monoclinic Ti3VS4 in P2/m by r²SCAN => plasma energy 2.51 eV, rms Fermi velocity ⟨v_F²⟩^(1/2) 2.56 ×10⁵ m/s, product of resistivity and mean free path 21.6 ×10⁻¹⁶ Ω m², smallest principal plasma frequency 2.27 eV, maximum plasma frequency 2.70 eV, resistivity × MFP along the best axis 18.6 ×10⁻¹⁶ Ω m²
orthorhombic Hf6ZrIn in Amm2 by r²SCAN => plasma energy 2.80 eV, rms Fermi velocity ⟨v_F²⟩^(1/2) 2.96 ×10⁵ m/s, product of resistivity and mean free path 20.1 ×10⁻¹⁶ Ω m², smallest principal plasma frequency 2.06 eV, maximum plasma frequency 3.17 eV, resistivity × MFP along the best axis 15.9 ×10⁻¹⁶ Ω m²
LaMnRhSi2 in I-4m2 by r²SCAN => plasma energy 2.12 eV, rms Fermi velocity ⟨v_F²⟩^(1/2) 2.69 ×10⁵ m/s, product of resistivity and mean free path 32.3 ×10⁻¹⁶ Ω m², smallest principal plasma frequency 2.05 eV, maximum plasma frequency 2.25 eV, resistivity × MFP along the best axis 26.3 ×10⁻¹⁶ Ω m²
LaIrC2 in Amm2 by r²SCAN => plasma energy 1.79 eV, rms Fermi velocity ⟨v_F²⟩^(1/2) 3.40 ×10⁵ m/s, product of resistivity and mean free path 54.7 ×10⁻¹⁶ Ω m², smallest principal plasma frequency 1.63 eV, maximum plasma frequency 1.96 eV, resistivity × MFP along the best axis 49.2 ×10⁻¹⁶ Ω m²
tetragonal YNiBN in P4/nmm by r²SCAN => plasma energy 4.28 eV, rms Fermi velocity ⟨v_F²⟩^(1/2) 4.95 ×10⁵ m/s, product of resistivity and mean free path 13.9 ×10⁻¹⁶ Ω m², smallest principal plasma frequency 4.23 eV, maximum plasma frequency 4.37 eV, resistivity × MFP along the best axis 13.5 ×10⁻¹⁶ Ω m²
tetragonal Y5Rh4In in P4/mmm by r²SCAN => plasma energy 3.73 eV, rms Fermi velocity ⟨v_F²⟩^(1/2) 4.92 ×10⁵ m/s, product of resistivity and mean free path 19.5 ×10⁻¹⁶ Ω m², smallest principal plasma frequency 3.65 eV, maximum plasma frequency 3.90 eV, resistivity × MFP along the best axis 19.1 ×10⁻¹⁶ Ω m²
CsNa3Hg in P21/m by r²SCAN => plasma energy 2.57 eV, rms Fermi velocity ⟨v_F²⟩^(1/2) 4.72 ×10⁵ m/s, product of resistivity and mean free path 37.2 ×10⁻¹⁶ Ω m², smallest principal plasma frequency 1.90 eV, maximum plasma frequency 2.91 eV, resistivity × MFP along the best axis 28.6 ×10⁻¹⁶ Ω m²
Sr2Pd6As3 in P-62m by r²SCAN => plasma energy 2.71 eV, rms Fermi velocity ⟨v_F²⟩^(1/2) 4.94 ×10⁵ m/s, product of resistivity and mean free path 34.1 ×10⁻¹⁶ Ω m², smallest principal plasma frequency 2.51 eV, maximum plasma frequency 3.06 eV, resistivity × MFP along the best axis 24.1 ×10⁻¹⁶ Ω m²
rhombohedral BaCuF6 in R-3m by r²SCAN => plasma energy 1.33 eV, rms Fermi velocity ⟨v_F²⟩^(1/2) 1.28 ×10⁵ m/s, product of resistivity and mean free path 37.7 ×10⁻¹⁶ Ω m², smallest principal plasma frequency 1.17 eV, maximum plasma frequency 1.60 eV, resistivity × MFP along the best axis 25.9 ×10⁻¹⁶ Ω m²
tetragonal FeNi2Rh in I4/mmm by r²SCAN => plasma energy 5.39 eV, rms Fermi velocity ⟨v_F²⟩^(1/2) 5.93 ×10⁵ m/s, product of resistivity and mean free path 11.3 ×10⁻¹⁶ Ω m², smallest principal plasma frequency 5.24 eV, maximum plasma frequency 5.66 eV, resistivity × MFP along the best axis 9.63 ×10⁻¹⁶ Ω m²
triclinic BaAu6Ga2Ge2 in P-1 by r²SCAN => plasma energy 3.94 eV, rms Fermi velocity ⟨v_F²⟩^(1/2) 6.66 ×10⁵ m/s, product of resistivity and mean free path 22.8 ×10⁻¹⁶ Ω m², smallest principal plasma frequency 3.24 eV, maximum plasma frequency 4.93 eV, resistivity × MFP along the best axis 16.7 ×10⁻¹⁶ Ω m²
tetragonal Zr4CuAu in P4/mmm by r²SCAN => plasma energy 3.28 eV, rms Fermi velocity ⟨v_F²⟩^(1/2) 3.73 ×10⁵ m/s, product of resistivity and mean free path 18.9 ×10⁻¹⁶ Ω m², smallest principal plasma frequency 2.94 eV, maximum plasma frequency 3.43 eV, resistivity × MFP along the best axis 16.5 ×10⁻¹⁶ Ω m²
rhombohedral CaAl3 in R-3m by r²SCAN => plasma energy 4.28 eV, rms Fermi velocity ⟨v_F²⟩^(1/2) 5.74 ×10⁵ m/s, product of resistivity and mean free path 16.6 ×10⁻¹⁶ Ω m², smallest principal plasma frequency 4.20 eV, maximum plasma frequency 4.32 eV, resistivity × MFP along the best axis 16.5 ×10⁻¹⁶ Ω m²
tetragonal CaCo2Ga2B in P4/mmm by r²SCAN => plasma energy 3.17 eV, rms Fermi velocity ⟨v_F²⟩^(1/2) 4.31 ×10⁵ m/s, product of resistivity and mean free path 21.7 ×10⁻¹⁶ Ω m², smallest principal plasma frequency 1.49 eV, maximum plasma frequency 3.73 eV, resistivity × MFP along the best axis 15.8 ×10⁻¹⁶ Ω m²
BaMgAg in P-62m by r²SCAN => plasma energy 2.94 eV, rms Fermi velocity ⟨v_F²⟩^(1/2) 3.55 ×10⁵ m/s, product of resistivity and mean free path 23.2 ×10⁻¹⁶ Ω m², smallest principal plasma frequency 2.54 eV, maximum plasma frequency 3.61 eV, resistivity × MFP along the best axis 16.4 ×10⁻¹⁶ Ω m²
rhombohedral Y3MgZn4 in R-3m by r²SCAN => plasma energy 3.53 eV, rms Fermi velocity ⟨v_F²⟩^(1/2) 4.47 ×10⁵ m/s, product of resistivity and mean free path 18.6 ×10⁻¹⁶ Ω m², smallest principal plasma frequency 3.17 eV, maximum plasma frequency 4.17 eV, resistivity × MFP along the best axis 13.4 ×10⁻¹⁶ Ω m²
Ti2VMo6 in C2/m by r²SCAN => plasma energy 4.71 eV, rms Fermi velocity ⟨v_F²⟩^(1/2) 4.20 ×10⁵ m/s, product of resistivity and mean free path 10.5 ×10⁻¹⁶ Ω m², smallest principal plasma frequency 4.27 eV, maximum plasma frequency 5.01 eV, resistivity × MFP along the best axis 9.18 ×10⁻¹⁶ Ω m²
trigonal Zr8Ga4CN3 in P-3m1 by r²SCAN => plasma energy 3.28 eV, rms Fermi velocity ⟨v_F²⟩^(1/2) 4.59 ×10⁵ m/s, product of resistivity and mean free path 22.2 ×10⁻¹⁶ Ω m², smallest principal plasma frequency 2.59 eV, maximum plasma frequency 3.57 eV, resistivity × MFP along the best axis 19.2 ×10⁻¹⁶ Ω m²
fcc rubidium by r²SCAN => plasma energy 3.87 eV, rms Fermi velocity ⟨v_F²⟩^(1/2) 8.08 ×10⁵ m/s, product of resistivity and mean free path 26.5 ×10⁻¹⁶ Ω m² [experiment: Rb (Im-3m): plasma energy 3.65 eV (from optical plasma edge, core polarisation neglected)]
orthorhombic YCoGa2 in Pnma by r²SCAN => plasma energy 2.54 eV, rms Fermi velocity ⟨v_F²⟩^(1/2) 2.88 ×10⁵ m/s, product of resistivity and mean free path 23.0 ×10⁻¹⁶ Ω m², smallest principal plasma frequency 1.53 eV, maximum plasma frequency 3.38 eV, resistivity × MFP along the best axis 13.0 ×10⁻¹⁶ Ω m²
ZrNi2Si2 in P4/nmm by r²SCAN => plasma energy 4.08 eV, rms Fermi velocity ⟨v_F²⟩^(1/2) 4.95 ×10⁵ m/s, product of resistivity and mean free path 15.2 ×10⁻¹⁶ Ω m², smallest principal plasma frequency 3.02 eV, maximum plasma frequency 4.52 eV, resistivity × MFP along the best axis 12.3 ×10⁻¹⁶ Ω m²
orthorhombic Ni4PdPt in Pmmm by r²SCAN => plasma energy 6.13 eV, rms Fermi velocity ⟨v_F²⟩^(1/2) 3.97 ×10⁵ m/s, product of resistivity and mean free path 6.80 ×10⁻¹⁶ Ω m², smallest principal plasma frequency 5.65 eV, maximum plasma frequency 6.62 eV, resistivity × MFP along the best axis 5.78 ×10⁻¹⁶ Ω m²
monoclinic TaV2Pd8 in C2/m by r²SCAN => plasma energy 2.01 eV, rms Fermi velocity ⟨v_F²⟩^(1/2) 1.78 ×10⁵ m/s, product of resistivity and mean free path 24.0 ×10⁻¹⁶ Ω m², smallest principal plasma frequency 1.89 eV, maximum plasma frequency 2.17 eV, resistivity × MFP along the best axis 20.9 ×10⁻¹⁶ Ω m²
hexagonal ordered YCuGe0.5Si0.5 in P-6m2 by r²SCAN => plasma energy 2.65 eV, rms Fermi velocity ⟨v_F²⟩^(1/2) 3.63 ×10⁵ m/s, product of resistivity and mean free path 32.7 ×10⁻¹⁶ Ω m², smallest principal plasma frequency 1.60 eV, maximum plasma frequency 3.04 eV, resistivity × MFP along the best axis 25.5 ×10⁻¹⁶ Ω m²